Within GGA-PBE, MgLiSn (F-43m) is found to have a unit cell volume (Z = 4) of 267.5 Å³.

Within HSE06, Ca3NBi (P6_3/mmc, No. 194) is found to have a unit cell volume (Z = 2) of 250.9 Å³ and a volume per atom of 25.09 Å³.

Within PBE+D3, 4H-ZnS is found to have a unit cell volume of 156.8 Å³ and a number of formula units Z of 4.

AuSn5Te4 (I4/mmm, No. 139) was studied in r2SCAN+rVV10, where its unit cell volume (Z = 2) equals 588.2 Å³.

SnGe (P-6m2) was studied in PET-OMat-S (machine-learned potential), where its unit cell volume equals 240.3 Å³, its number of formula units Z equals 4 and its volume per atom equals 30.04 Å³.

Ni3Pt5Si4 (C2, No. 5) was studied in GGA-PBEsol, where its unit cell volume equals 339.3 Å³ and its number of atoms in the cell equals 24.

Within PET-OMat-S (machine-learned potential), RhCu (P4mm) is found to have a unit cell volume of 78.53 Å³ and a number of formula units Z of 3.

Within GGA-PBEsol, CoAlO3 (R-3, No. 148) is found to have a unit cell volume (hexagonal axes) of 257.6 Å³ and a number of atoms in the cell of 30.

Within optB88-vdW, RuOCl2 (Immm, No. 71) is found to have a unit cell volume (8 atoms) of 148.0 Å³.

HfZn2Ge (P4/mmm, No. 123) was studied in LDA, where its unit cell volume equals 61.42 Å³ and its number of formula units Z equals 1.

Pb2TiNbO6 (P4/mmm, No. 123) was studied in GGA-PBEsol, where its unit cell volume (10 atoms) equals 126.4 Å³ and its volume per atom equals 12.64 Å³.

Within GGA-PBEsol, SrMgSi (Pnma, No. 62) is found to have a unit cell volume of 295.7 Å³ and a number of atoms in the cell of 12.

LaRh2PtB (P4/mmm, No. 123) was studied in r²SCAN, where its unit cell volume (Z = 1) equals 79.35 Å³.

CuTaTe3 (Amm2) was studied in PET-OMAD-S (machine-learned potential), where its unit cell volume (10 atoms) equals 240.1 Å³.

Within r2SCAN+rVV10, Rb2LiNbS4 (P-1, No. 2) is found to have a unit cell volume (Z = 4) of 890.6 Å³.

Within r²SCAN, InSbS3Se (P1) is found to have a unit cell volume of 178.3 Å³ and a number of atoms in the cell of 6.